Computed values

When Sc3Ru2 [I4/mmm] is calculated with r2SCAN, the zz component of the Ru electric-field-gradient tensor in its principal axis system is 2.61 ×10²¹ V/m², the quadrupole asymmetry parameter for ruthenium is 0.00, the modulus of the ruthenium nuclear quadrupole coupling e²Qq/h is 29.0 MHz and the highest-frequency Ru NQR line is 8.69 MHz. We ran r2SCAN on GaMgNd [P6̄2m, No. 189] and found that its electron occupation of the 5d subshell per neodymium atom is 2.3, its occupied Nd 5d band center relative to the Fermi level is -1.76 eV, its electron occupation of the 4s subshell per gallium atom is 1.3, its occupied Ga 4s band center relative to the Fermi level is -6.27 eV, its electron occupation of the 4p subshell per gallium atom is 2.9 and its occupied Ga 4p band center relative to the Fermi level is -1.70 eV. We ran r2SCAN on AlZnPt₂Co₂Hf₂ [P4̄m2, No. 115] and found that its density of states at the Fermi energy is 0.27 per eV per atom. We ran r2SCAN+rVV10 on non-crystalline zinc indium tin gallium oxide (In/(Zn+In+Sn+Ga) = 0.29, Sn/(Zn+In+Sn+Ga) = 0.17, Ga/(Zn+In+Sn+Ga) = 0.07) (remark: a learned potential made the glass) and found that its dens. is 6.245 g cm⁻³, its modulus of elasticity is 108.867 GPa, its mean cationic coordination number ⟨CN⟩ is 4.957, its mean bond distance is 2.056 Å and its energy of formation ΔEf is -1.708 eV per atom. When a F-on-S substitution (FS) in Sr₆SeS₅ [C2/m, No. 12] (Wyckoff position 4h (0, 0.17, 0.5), at the chemical potential limit most favourable to the defect) is calculated with r2SCAN+rVV10 with HSE06 band edges, the formation energy (charge +1, Fermi level at VBM) is -2.08 eV, the formation energy (charge 0, Fermi level at VBM) is 1.16 eV and the formation energy (charge -1, Fermi level at VBM) is 4.89 eV. When Al₂Au₃Cu₃ [Immm, No. 71] is calculated with r2SCAN, the bandwidth of hyperbolic dispersion is 0.00 eV and the mean imaginary part of the interband dielectric function from 800 to 2500 nm is 33. When Ca3Cr3(PO4)4 [P-1] is calculated with r2SCAN+U, the electron occupation of the 3d subshell per chromium atom is 4.4, the centroid of the occupied Cr 3d PDOS (E_VBM = 0) is -1.40 eV, the electron occupation of the 3p subshell per phosphorus atom is 1.0, the centroid of the occupied P 3p PDOS (E_VBM = 0) is -7.01 eV, the electron occupation of the 2p subshell per oxygen atom is 5.1 and the centroid of the occupied O 2p PDOS (E_VBM = 0) is -4.81 eV. We ran HSE06 on Fe2CoMn3 [P2/m] (-0.5% biaxial strain in the (010) plane) and found that its near-Fermi-level density of states (DOS, window half-width ≈ 0.4 eV) is 0.345 states/eV per atom and its highest spin magnetic moment among all atomic sites is 3.499 μ_B. We ran r2SCAN on krieselite (Al₂GeO₄F₂) (temp. 300 K) and found that its 50% thermal conductivity accumulation frequency is 94 cm-1 and its 90% thermal conductivity accumulation frequency is 223 cm-1. We ran r2SCAN on Y₃CSb [P4/mbm, No. 127] and found that its first-neighbor distance r(Y–C) is 2.45 Å and its first-neighbor distance r(Y–Sb) is 3.21 Å. We ran r2SCAN on HoAl₃B₄O₁₂ [R32, No. 155] and found that its position of the strongest infrared absorption band is 1264 cm-1, its band strength A of the most intense IR absorption is 5217 km/mol, its total IR intensity is 17761 km/mol and its highest polar LO phonon frequency is 1468 cm-1. We ran r2SCAN shifted to the HSE06 gap on Zr₂AmAcO₇ [Imma, No. 74] and found that its lowest photon energy with direct absorption coefficient α_dir ≥ 1 μm⁻¹ is 3.36 eV, its calculated absorption onset energy minus bandgap is 0.15 eV, its lowest photon energy with direct absorption coefficient α_dir ≥ 10 μm⁻¹ is 3.40 eV, its α at 589 nm (direct transitions only) is 0.00 per μm and its limiting efficiency of a 0.5-micrometre-thick solar cell based on the direct absorption spectrum is 1.4 %. When Cu₃Bi₄SrO₁₂ [Im3̄, No. 204] is calculated with r2SCAN+U, the Fermi-level DOS including spin-orbit effects is 0.13 per eV per atom. When PtMnF₆ [R3̄, No. 148] is calculated with r2SCAN+U, the conduction-band effective mass parallel to the ab plane is 9.0 m₀ and the electron effective mass along the c axis is 5.6 m₀. When RhNa₂O₂F [P3̄m1, No. 164] is calculated with HSE06+BSE, the lowest bright exciton energy is 2.901 eV. We ran r2SCAN+U on VCuNa₂F₇ [Pnma, No. 62] and found that its mean Bader charge on sodium atoms is 0.92 e, its mean Bader charge on copper atoms is 1.41 e, its mean Bader charge on vanadium atoms is 2.14 e and its mean Bader charge on fluorine atoms is -0.77 e. When an O-on-P substitution (OP) in Sn₂Ba₃P₄ [P2₁/c, No. 14] (4e site at (0.07, 0.68, 0.2), most favorable growth conditions for the defect) is calculated with r2SCAN+rVV10 with HSE06 band edges (remark: further charges may be stable), the formation energy (charge +1, Fermi level at VBM) is 1.02 eV and the formation energy (charge -1, Fermi level at VBM) is 2.73 eV. When AlLu₃O₆ [R3̄, No. 148] is calculated with r2SCAN+rVV10, averaged at 300 K, the ⟨mh*⟩ is 2.90 m₀. When Al2OTe2 [Imm2] is calculated with HSE06, the volume per atom is 29.1 Å³ per atom. When orthorhombic PtGe ((100) plane strained biaxially by +1.5%, remaining dimensions unchanged) is calculated with PBEsol, the near-Fermi-level density of states (DOS, window half-width ≈ 0.2 eV) is 0.271 states/eV per atom, the E_strain is 7.794 meV per atom and the half-trace of the in-plane stress tensor (compression negative) is 4.897 GPa. We ran PET-MAD-S 1.6 (machine-learned potential) on AuLiH₂ [R3̄m, No. 166] (uniaxially strained by -1.5% along [0001]) and found that its E_strain is 0.592 meV per atom and its uniaxial stress (+ tensile, − compressive) is -1.245 GPa. We ran r2SCAN+rVV10 on C₉H₇N₃OS [P1̄, No. 2] and found that its K/μ is 2.08, its longitudinal sound velocity vL is 3.70 km/s, its shear-wave speed cs is 2.00 km/s, its average sound speed v_avg is 2.24 km/s, its Debye temperature (ΘD) is 307 K and its minimum lattice contribution to the thermal conductivity is 0.91 W/(m K). When C14 Cr₂Ti is calculated with RPBE, the m_spin(Ti) is 0.00 μ_B and the m_spin(Cr) is 0.00 μ_B. We ran r2SCAN on RuBi₂YO₈ [Cmmm, No. 65] and found that its free-carrier plasma frequency is 1.64 eV, its vF,rms is 3.68 ×10⁵ m/s, its ρλ is 74.8 ×10⁻¹⁶ Ω m², its minimum plasma energy ħω_p is 1.14 eV, its maximum plasma frequency is 2.12 eV and its ρλ along the most favorable axis is 57.3 ×10⁻¹⁶ Ω m². When Sc3ZnO [Pm-3m] is calculated with SevenNet-l3i5 (machine-learned potential), the lowest Γ-point phonon frequency excluding acoustic modes (imaginary reported as negative) is -36.25 cm-1. When Y₆GeAs₂Te₃ [C2/m, No. 12] is calculated with r2SCAN+rVV10, the elastic tensor component C44 is 60.9 GPa, the elastic tensor component C55 is 60.6 GPa, the elastic tensor component C66 is 49.0 GPa, the elastic tensor component C15 is -20.5 GPa, the elastic tensor component C25 is 20.5 GPa and the elastic tensor component C35 is 0.1 GPa. When MgPdIn4 [Cmcm] is calculated with r2SCAN, the bandwidth of hyperbolic dispersion is 0.00 eV and the mean imaginary part of the interband dielectric function from 800 to 2500 nm is 70. We ran r2SCAN on the (130) surface plane of Zr₆GaN₄ [Cmcm, No. 63] and found that its work function φ is 3.21 eV. We ran r2SCAN with spin–orbit coupling on MnZr(AsO4)2 [I-4m2] and found that its MAE/V is 0.028 MJ/m³ and its MAE is 0.025 meV per magnetic atom. We ran HSE06 on TaSrH₇ [P2₁/m, No. 11] and found that its calculated smallest direct gap is 2.661 eV. When FeRuBi₂O₆ [P4/mmm, No. 123] is calculated with HSE06, the calculated E_gap is 0.00 eV. When V₆MgO₅F₁₉ [P1, No. 1] is calculated with r2SCAN+U+rVV10, the energy above hull (E_hull) is 49 meV per atom and the crystallographic density Dx is 3.33 g cm⁻³.